DFT results

crystal, space group, method, result
tetragonal La2AgH2, "I4/mmm, no. 139", r2SCAN+D3, unit-cell volume (10 atoms) 199.3 Å³
TbCuS2, P21/c, r2SCAN, unit cell volume (Z = 4) 298.4 Å³
tetragonal BaSmCuFeO5, "P4mm, no. 99", r2SCAN, unit cell volume (Z = 1) 117.5 Å³; volume per atom 13.05 Å³
tetragonal LaAlGe, "I4_1md, no. 109", r2SCAN, volume of the conventional unit cell 283.1 Å³; number of formula units Z 4
monoclinic BaPdNpS3, "P2_1/m, no. 11", r2SCAN, unit-cell volume (12 atoms) 303.1 Å³
AlB2N3, Imm2, r2SCAN, conventional cell volume (Z = 2) 87.18 Å³
hexagonal Ba5Al6, "P-6m2, no. 187", PET-OMat-S (machine-learned potential), unit cell volume 359.8 Å³; number of formula units Z 1
rhombohedral InGeSb, "R3m, no. 160", r2SCAN, "unit cell volume (hexagonal axes, 18 atoms) 475.2 Å³"
cubic Ba2GaTaO6, "Fm-3m, no. 225", MACE-MPA-0+D3(BJ) (machine-learned potential), unit cell volume (Z = 4) 532.0 Å³
monoclinic Bi4SeS3Te2, "Pm, no. 6", HSE06+D3(BJ), cell volume V 276.5 Å³; number of formula units Z 1
rhombohedral Li2HfTeO6, "R3, no. 146", PBEsol, "cell volume V (hexagonal axes, 30 atoms) 318.8 Å³"
rhombohedral GaAlNP, "R3m, no. 160", MACE-MPA-0 (machine-learned potential), "unit cell volume (hexagonal axes, Z = 3) 190.7 Å³"
tetragonal CaRhIrSn2, "P4/nmm, no. 129", PBEsol, conventional cell volume (10 atoms) 211.2 Å³
monoclinic Ni7B2, "C2/c, no. 15", r2SCAN, unit cell volume 336.2 Å³; number of formula units Z 4
orthorhombic TiNbRh6Tl4, "Cmmm, no. 65", r2SCAN, volume of the conventional unit cell (Z = 2) 411.7 Å³
HfMoCN, Pmn21, PET-MAD-S 1.6 (machine-learned potential), volume of the unit cell (Z = 2) 92.09 Å³
trigonal Sn6STe5, "P-3m1, no. 164", optB88-vdW, volume of the conventional unit cell 377.9 Å³; number of atoms in the cell 12
trigonal BSe, "P-3m1, no. 164", HSE06, volume of the conventional unit cell (Z = 2) 75.20 Å³; volume per atom 18.80 Å³
hexagonal WNbGe2, "P-6m2, no. 187", vdW-DF3-opt2, unit cell volume (4 atoms) 65.52 Å³
tetragonal Hg2Mn3O5, "I4/mmm, no. 139", PBEsol, conventional cell volume (20 atoms) 253.5 Å³; volume per atom 12.68 Å³
orthorhombic HfIrPtCu, "Pmmm, no. 47", r2SCAN, unit cell volume (4 atoms) 60.44 Å³
tetragonal InGaAsBi, "P-4m2, no. 115", HSE06, volume of the conventional unit cell 241.1 Å³; number of formula units Z 2; volume per atom 30.14 Å³
monoclinic Y3Ga2PbGe, "Cm, no. 8", r2SCAN+SOC, volume of the conventional unit cell (Z = 2) 333.6 Å³
AgCrF3, C2/c, r2SCAN+U, volume of the conventional unit cell 264.6 Å³; number of atoms in the cell 20; volume per atom 13.23 Å³